First-principles data

formula	space group	theory	remark	result
FePtSb₂Ti₂	I4̄2d, #122	HSE06 + spin-orbit coupling	-	intrinsic carrier concentration at 900 K 5.3e+16 cm⁻³
gold(I) chloride	I4₁/amd, #141	HSE06 + spin-orbit coupling	-	intrinsic carrier concentration at 900 K 3.1e+14 cm⁻³
ordered CuIn₀.₇₅Al₀.₂₅Se₂	P1, #1	r²SCAN + spin-orbit coupling	The undoped crystal's own electrons and holes change the coefficient by 10 μV/K or more up to 10¹⁹ per cm³ at 600 K and up to 10²⁰ at 900 K, and the second set's often at heavier doping and lower temperature too. Those values, of which some even have their sign reversed, hang on the gap, and on giving electrons and holes the same relaxation time. r2SCAN usually makes a gap too narrow. HSE06 gives these bands a gap of 1.01 eV	intrinsic carrier concentration at 300 K 1.1e+16 cm⁻³; intrinsic carrier concentration at 600 K 7.4e+17 cm⁻³; intrinsic carrier concentration at 900 K 4.2e+18 cm⁻³
lanthanum silver oxysulfide	P4/nmm, #129	r²SCAN + spin-orbit coupling	-	intrinsic carrier concentration at 900 K 1.4e+15 cm⁻³
lead selenide	P6₃mc, #186	HSE06 + spin-orbit coupling	-	intrinsic carrier concentration at 300 K 5.1e+17 cm⁻³; intrinsic carrier concentration at 600 K 4.7e+18 cm⁻³; intrinsic carrier concentration at 900 K 1.6e+19 cm⁻³
BiCuMo₂O₈	P1, #1	HSE06 + spin-orbit coupling	-	intrinsic carrier concentration at 900 K 3.5e+16 cm⁻³
AgI₂Tl	I4/mcm, #140	HSE06 + spin-orbit coupling	-	intrinsic carrier concentration at 900 K 1.2e+15 cm⁻³
CuSScSe	C2/m, #12	HSE06 + spin-orbit coupling	-	intrinsic carrier concentration at 900 K 5.3e+15 cm⁻³
SbSe₂	C2/m, #12	r²SCAN + spin-orbit coupling	The undoped crystal's own electrons and holes change the coefficient by 10 μV/K or more up to 10¹⁹ per cm³ at 900 K, and the second set's often at heavier doping and lower temperature too. Those values hang on the gap, and on giving electrons and holes the same relaxation time. r2SCAN usually makes a gap too narrow. HSE06 gives these bands a gap of 1.14 eV	intrinsic carrier concentration at 600 K 2.5e+16 cm⁻³; intrinsic carrier concentration at 900 K 8.5e+17 cm⁻³
CaCdGe	P6̄2m, #189	HSE06 + spin-orbit coupling	-	intrinsic carrier concentration at 300 K 4.4e+19 cm⁻³; intrinsic carrier concentration at 600 K 6.1e+19 cm⁻³; intrinsic carrier concentration at 900 K 9.5e+19 cm⁻³
O₆Re₂Sb	C2/c, #15	HSE06 + spin-orbit coupling	-	intrinsic carrier concentration at 300 K 2e+21 cm⁻³; intrinsic carrier concentration at 600 K 2.1e+21 cm⁻³; intrinsic carrier concentration at 900 K 2.1e+21 cm⁻³
CRu₃Zr	Pm3̄m, #221	HSE06 + spin-orbit coupling	-	intrinsic carrier concentration at 300 K 3.4e+21 cm⁻³; intrinsic carrier concentration at 600 K 3.5e+21 cm⁻³; intrinsic carrier concentration at 900 K 3.5e+21 cm⁻³